Computed values

When Ag9Al5Zn in R3 is calculated with BEEF-vdW, the computed band gap Eg is 0.00 eV. When marcasite-type ruthenium diphosphide in Pnnm (with r2SCAN cell and atomic positions) is calculated with HLE17, the computed band gap Eg is 0.43 eV. Experimentally, it has an optical gap of 0.8 eV (single crystal, 298 K, contains 0.85 wt% Sn from flux, optical absorption edge).